Computed values

crystal, symmetry, system, theory, total energy with respect to the P1 configuration with 67% unlike-atom pairs [meV atom⁻¹]
Ag2CdGeTe3S, P1, "P1-ordered, unlike-pair fraction 50%", GGA-PBEsol, 6.135